compound  space group  case  method  result
eakerite (Ca2Al2SnSi6O18(OH)2·2H2O)  -  -  r2SCAN  electron occupation of the 3p subshell per aluminum atom 0.7; aluminum 3p band centre (filled states only, valence band top at zero) -3.59 eV; electron occupation of the 5s subshell per tin atom 0.6; tin 5s band centre (filled states only, valence band top at zero) -6.76 eV; electron occupation of the 5p subshell per tin atom 0.9; tin 5p band centre (filled states only, valence band top at zero) -4.15 eV
Sc3AgAu2  P4/mmm  -  r2SCAN  unscreened plasma frequency 5.38 eV; rms Fermi velocity ⟨v_F²⟩^(1/2) 5.94 ×10⁵ m/s; ρλ 10.5 ×10⁻¹⁶ Ω m²; smallest principal plasma frequency 4.97 eV; max. plasma freq. 5.57 eV; ρλ product along the best axis 9.59 ×10⁻¹⁶ Ω m²
BaP2  P2_1/c  neutral missing P atom, 4e (0.32, 0.63, 0.97), P-rich environment  r2SCAN+rVV10  E_f (unrelaxed) 1.56 eV; total magnetic moment change ΔM 1 Bohr magnetons
Ta6NbMo5  Cmmm  -  r2SCAN  average volume per atom 16.8 Å^3/atom
BaLaPd2P2  P-3m1  -  HSE06  density of electronic states g(E) within roughly 0.2 eV on either side of the Fermi level 0.185 states/eV per atom
TaV3O10  P1  -  HSE06  D_calc 5.416 g cm⁻³; mean nearest-neighbor separation 1.716 Å; a-axis length 4.727 Å; cell length b 5.398 Å; c-axis length 6.490 Å; average distance from Ta to its 6 nearest neighbors 1.994 Å
PbSe2 (lead diselenide)  Pa-3  (100) face, Se termination above Pb, from the bulk band edges  HSE06  surface EA 3.37 eV
eta-Hf3N2  -  -  r2SCAN  EFG tensor eigenvalue V_zz for N -0.54 ×10²¹ V/m²; N-site field-gradient asymmetry parameter 0.00; N quadrupolar coupling constant C_Q (absolute value) 0.265 MHz; max. NQR freq. (N) 0.199 MHz
rhombohedral Gd6UO12  -  -  r2SCAN  splitting between the top valence band and the next same-spin band 0.01 eV
La2Pd2Au3  C2/m  -1.5% isotropic strain within the (010) plane  vdW-DF-cx  density of electronic states g(E) within roughly 0.2 eV on either side of the Fermi level 0.447 states/eV per atom
Ga2AlCrO6  R3  T = 300 K  r2SCAN+U  cubic anharmonic force as a percentage of the harmonic force at classical thermal displacements 13; percent 4-phonon contribution to τ⁻¹ of heat-carrying phonons 4; coherences' conductivity κ_C as a percentage of total lattice thermal conductivity 2
Zn3Ga3Sn  P6_3/mmc  -  r2SCAN  DOS at E_F with SOC 0.33 per eV per atom